Computed values

formula & symmetry & method & result \\
\hline
AcRbSe$_4$Si & P2$_1$/m & r2SCAN+rVV10 & electrons per atom (filled shells, Rb 4p) 6.0; band centre from the valence band top (filled shells, Rb 4p) -10.37 eV; electrons per atom (filled shells, Ac 6d) 1.8; electrons per atom (filled shells, Ac 5f) 0.4; band centre from the valence band top (filled shells, Ac 5f) -1.88 eV; electrons per atom (filled shells, Si 3p) 2.3 \\
Ga$_3$Ge$_2$La$_3$Rh & P$\bar{6}$2m & r²SCAN & electrons per atom (filled shells, Ga 4s) 1.1; band centre from the Fermi level (filled shells, Ga 4s) -6.41 eV; electrons per atom (filled shells, Ga 4p) 2.0; band centre from the Fermi level (filled shells, Ga 4p) -2.95 eV; electrons per atom (filled shells, Ge 4s) 1.3; band centre from the Fermi level (filled shells, Ge 4s) -8.30 eV \\